{"formula": "ScHfAg2Sn2", "sg": "No. 156", "xc": "r²SCAN", "elastic stiffness constant C11 [GPa]": 170, "elastic stiffness constant C12 [GPa]": 88.1, "elastic stiffness constant C13 [GPa]": 58.0, "elastic stiffness constant C33 [GPa]": 115, "elastic stiffness constant C44 [GPa]": 48.3, "elastic stiffness constant C14 [GPa]": 1.8}
{"formula": "iridium trisilicide", "sg": "No. 186", "xc": "SCAN", "lattice parameter a [Å]": 4.715, "lattice parameter c [Å]": 6.287, "measured": "a = 4.35, c = 6.63 Å (hexagonal)"}
{"formula": "(112) Ca2Sb surface", "sg": "No. 139", "xc": "r²SCAN+rVV10", "surface energy [J m⁻²]": 0.8}
{"formula": "Sr3Ni4Sn4", "sg": "Immm", "xc": "r²SCAN", "imaginary part of the interband dielectric function at 3 eV": 6.0, "imaginary part of the interband dielectric function at 5 eV": 5.1}